crystal  symmetry  method  energy above the hull (EAH) [meV atom⁻¹]  Fermi-level density of states [per eV per atom]  band value of the electronic specific heat coefficient [mJ/(mol K²)]  crystal density [g/cc]  SOC-corrected formation energy [eV atom⁻¹]
NiO8Os2Tl  No. 147  r2SCAN+U  130  0.59  16.7  6.88  -1.045